Calculated properties

Within DFT-PBEsol, Ba6 O8 Zr1 in Fm$\bar{3}$m is found to have a unit cell volume of 1215 Å³, a number of atoms in the cell of 60 and a volume per atom of 20.26 Å³.

Within r2SCAN+rVV10, Ba1 I1 Zn1 in P$\bar{3}$m1 is found to have a unit cell volume (Z = 2) of 230.2 Å³ and a volume per atom of 38.36 Å³.

Within r2SCAN+rVV10, La3 Se4 Sr1 in Cmmm is found to have a unit cell volume of 456.0 Å³, a number of formula units Z of 2 and a volume per atom of 28.50 Å³.

Ca2MgSnN in P4/mmm was studied in DFT-r2SCAN, where its unit cell volume (5 atoms) equals 105.7 Å³ and its volume per atom equals 21.13 Å³.